{"compound": "RbTl2MnS4", "space_group": "I-42m", "method": "r2SCAN+rVV10", "nearest-neighbour Mn–S distance [angstrom]": 2.25, "nearest-neighbour Tl–S distance [angstrom]": 2.80, "nearest-neighbour Rb–S distance [angstrom]": 3.23}
{"compound": "orthorhombic ordered PbZr0.2Ti0.8O3", "space_group": "#35", "method": "r2SCAN meta-GGA", "average phonon frequency of the Pb atoms [cm-1]": 75, "average phonon frequency of the Zr atoms [cm-1]": 226, "average phonon frequency of the Ti atoms [cm-1]": 322, "average phonon frequency of the O atoms [cm-1]": 379}
{"compound": "orthorhombic Nb5B2As", "space_group": "#69", "system": "neutral point defect B_As, cell size N_atoms = 32", "method": "GGA-PBEsol", "DOS within ~0.4 eV of EF [states/eV per atom]": 0.355}
{"compound": "rhombohedral Ba2Mg2Zn15", "space_group": "#166", "method": "r2SCAN meta-GGA", "imaginary dielectric function ε2 (interband only) at 0.5 eV": 126, "imaginary dielectric function ε2 (interband only) at 0.75 eV": 72, "imaginary dielectric function ε2 (interband only) at 1 eV": 59, "imaginary dielectric function ε2 (interband only) at 1.25 eV": 55, "imaginary dielectric function ε2 (interband only) at 1.5 eV": 43, "imaginary dielectric function ε2 (interband only) at 2 eV": 28}
{"compound": "hexagonal ScTaRe3Al", "space_group": "#186", "method": "r2SCAN meta-GGA", "crystallographic density Dx [g/cc]": 13.66, "E_compound − E_competing phases [meV per atom]": 69, "cohesive energy of the solid [eV/atom]": 6.75, "DOS at EF [per eV per atom]": 0.40}
{"compound": "cubic Nb3Au", "space_group": "#223", "system": "(111)-plane biaxial strain: +3%, cell clamped out of plane", "method": "r2SCAN meta-GGA", "DOS within ~0.2 eV of EF [states/eV per atom]": 1.481, "elastic strain energy [meV per atom]": 38.12, "avg. in-plane stress (+ = tension) [GPa]": 10.67}
{"compound": "tetragonal Y5Zn2In", "space_group": "#140", "method": "r2SCAN meta-GGA", "ħω_p [eV]": 1.88, "square root of the mean-square Fermi velocity [×10⁵ m/s]": 1.98, "electrical resistivity times electron MFP [×10⁻¹⁶ Ω m²]": 30.0, "minimum plasma energy ħω_p [eV]": 1.75, "largest principal plasma frequency [eV]": 2.12, "ρλ product along the best axis [×10⁻¹⁶ Ω m²]": 23.2}
{"compound": "HgGa4Sb4Te", "space_group": "R3m", "method": "r2SCAN meta-GGA", "volume [Å^3/atom]": 30.0}
{"compound": "hexagonal MgHf4InC2", "space_group": "#187", "method": "r2SCAN meta-GGA", "CIE 1976 lightness": 72, "CIE a*": 1, "color parameter b*": 1, "chroma (C*ab)": 1}
{"compound": "V2P4S13", "space_group": "P-1", "method": "r2SCAN+rVV10", "m*e (∥ layers) [mₑ]": 36, "DOS effective mass md* of the conduction band [mₑ]": 13, "300 K effective density of conduction-band states NC [cm⁻³]": 1.2e+21, "gap to the next-higher conduction band in the same spin channel [eV]": 0.00, "energy separation to the opposite-spin conduction band minimum [eV]": 0.00, "hole effective mass mp* [mₑ]": 8.5}
{"compound": "Y2MnIr3P4", "space_group": "P-4m2", "method": "r2SCAN meta-GGA", "volume [Å^3/atom]": 16.2}
{"compound": "tetragonal Cs2ZnSnTe4", "space_group": "#121", "system": "(100) surface plane, thickness t = 18.0 Å", "method": "HSE06 hybrid DFT", "computed direct gap Eg,dir [eV]": 1.898}
{"compound": "tetragonal Cu2ZnSiTe4(110) covered by rhombohedral RbNdS2(10-14)", "method": "r2SCAN+rVV10", "work of separation per unit area [J/m^2]": 0.48, "shortest nearest-neighbour distance across the interface [angstrom]": 2.20, "potential step due to the interface dipole [eV]": -1.15}
{"compound": "Fm-3m Mg2Ge(111) on Fm-3m Li2S(111)", "method": "r2SCAN+rVV10", "work of separation per unit area [J/m^2]": 0.464, "shortest nearest-neighbour distance across the interface [angstrom]": 2.72, "potential step due to the interface dipole [eV]": 1.16}
{"compound": "tetragonal LaBiPuO2", "space_group": "#107", "method": "r2SCAN meta-GGA", "computed Eg^SOC [eV]": 0.00}
{"compound": "monoclinic InCdAs2", "space_group": "#10", "method": "r2SCAN meta-GGA", "DOS within ~0.2 eV of EF [states/eV per atom]": 0.389, "average electron speed at the Fermi level [10⁵ m/s]": 7.404, "unscreened plasma energy averaged over polarisation directions [eV]": 5.906, "directionally averaged resistivity–mean free path product [10⁻¹⁶ Ω m²]": 14.16}